{"compound": "TaWPt2", "space_group": "P4/mmm", "method": "r²SCAN", "formation enthalpy [eV/atom]": -0.45}
{"compound": "Al3Cr4Y2C3", "space_group": "C2/c, No. 15", "method": "r²SCAN", "B0 [GPa]": 126}
{"compound": "amorphous O0.625Al0.25Hf0.125", "system": "iridium replacing aluminum (Ir_Al)", "method": "HSE", "remark": "this method failed its lab check; a learned potential made the glass", "standard deviation of the (+2/+1) trap level above EV among sites [eV]": 0.29, "standard deviation of the (+1/0) trap level above EV among sites [eV]": 0.23, "standard deviation of the (0/-1) trap level above EV among sites [eV]": 0.56, "standard deviation of the (-1/-2) trap level above EV among sites [eV]": 0.35, "standard deviation of the (0/-2) trap level above EV among sites [eV]": 0.38}
{"compound": "Ga5Fe2Hf4", "space_group": "P2/m, No. 10", "method": "r²SCAN", "average net Bader charge per Hf atom [e]": 1.37, "average net Bader charge per Fe atom [e]": -1.14, "average net Bader charge per Ga atom [e]": -0.64}
{"compound": "TiCuTlS3", "space_group": "P21/m, No. 11", "method": "HSE", "mass density [g/cm3]": 5.492, "mean NN distance [Å]": 2.472, "a-axis lattice constant [Å]": 8.178, "unit-cell edge length b [Å]": 3.599, "cell length c [Å]": 9.195, "∠(a, c) of the conventional cell [degrees]": 113.0}
{"compound": "Ca2IrB10", "space_group": "Pbam", "method": "r²SCAN", "Ir 5d PDOS per atom integrated over occupied states": 7.7, "iridium 5d band centre (filled states only, Fermi level at zero) [eV]": -2.83, "B 2p PDOS per atom integrated over occupied states": 2.6, "boron 2p band centre (filled states only, Fermi level at zero) [eV]": -4.12}
{"compound": "Cu2NiLa", "space_group": "Cmcm, No. 63", "method": "r²SCAN", "maximum ρλ over the transport axes [×10⁻¹⁶ Ω m²]": 25.9}
{"compound": "ZnSeO3", "space_group": "P21/c, No. 14", "method": "r²SCAN", "electron effective mass at 5° from the c axis [m_0]": 0.83, "electron effective mass along the b axis [m_0]": 1.1, "mn* at 5° to the bc-plane normal [m_0]": 1.6}